{"compound": "Rb2Au(HF2)F4", "space_group": "I4/mmm", "method": "r2SCAN", "splitting of the top two valence bands [eV]": 0.46}
{"compound": "Cs5AgO2Te", "space_group": "P4/mmm", "method": "r²SCAN+rVV10", "splitting of the top two valence bands [eV]": 0.00}
{"compound": "SbP2O7", "space_group": "Pna21", "method": "r2SCAN", "splitting of the top two valence bands [eV]": 0.00}
{"compound": "TlAg2AsO4", "space_group": "I-42m", "method": "r2SCAN", "splitting of the top two valence bands [eV]": 0.69}
{"compound": "CsNa2TlI4", "space_group": "P2/m", "method": "r²SCAN+rVV10", "splitting of the top two valence bands [eV]": 0.37}
{"compound": "half-Heusler LuPtSb", "method": "r2SCAN", "splitting of the top two valence bands [eV]": 0.00}
{"compound": "FrS2AtO8", "space_group": "C2/m", "method": "r2SCAN", "splitting of the top two valence bands [eV]": 0.45}
{"compound": "KNa3Zr2Se6", "space_group": "C2/m", "method": "r²SCAN+rVV10", "splitting of the top two valence bands [eV]": 0.03}
{"compound": "w-AlN", "method": "r2SCAN", "splitting of the top two valence bands [eV]": 0.13}
{"compound": "Rb3VO3S", "space_group": "R3c", "method": "r²SCAN+rVV10", "splitting of the top two valence bands [eV]": 0.00}
{"compound": "SrLaO2Br", "space_group": "Cmcm", "method": "r2SCAN", "splitting of the top two valence bands [eV]": 0.00}
{"compound": "Rb2PmTbO4", "space_group": "P2/m", "method": "r2SCAN", "splitting of the top two valence bands [eV]": 0.00}
{"compound": "C15H15BrN2O3", "space_group": "P-1", "method": "r²SCAN+rVV10", "splitting of the top two valence bands [eV]": 0.02}
{"compound": "Rb2TlRhCl6", "space_group": "Fm-3m", "method": "r²SCAN+rVV10", "splitting of the top two valence bands [eV]": 0.00}
{"compound": "La3As5O12", "space_group": "I-43m", "method": "r2SCAN", "splitting of the top two valence bands [eV]": 0.17}
{"compound": "RbAcSe2", "space_group": "R-3m", "method": "r²SCAN+rVV10", "splitting of the top two valence bands [eV]": 0.00}
{"compound": "SrNbH5", "space_group": "Pnnm", "method": "r2SCAN", "splitting of the top two valence bands [eV]": 0.00}
{"compound": "Rb2PdCl3F", "space_group": "Amm2", "method": "r²SCAN+rVV10", "splitting of the top two valence bands [eV]": 0.10}
{"compound": "NH4CsI2", "space_group": "I41/amd", "method": "r²SCAN+rVV10", "splitting of the top two valence bands [eV]": 0.00}
{"compound": "ordered K0.6Na0.4I0.6Br0.4", "space_group": "I4/mmm", "method": "r²SCAN+rVV10", "splitting of the top two valence bands [eV]": 0.00}
{"compound": "Sb5O7I", "space_group": "P-62c", "method": "r²SCAN+rVV10", "splitting of the top two valence bands [eV]": 0.14}
{"compound": "C12H14N2O10U", "space_group": "P-1", "method": "r²SCAN+rVV10", "splitting of the top two valence bands [eV]": 0.00}
{"compound": "Th(AsO4)Br", "space_group": "C2/m", "method": "r2SCAN", "splitting of the top two valence bands [eV]": 0.49}
{"compound": "LiNbO3", "space_group": "C2/c", "method": "r2SCAN", "splitting of the top two valence bands [eV]": 0.05}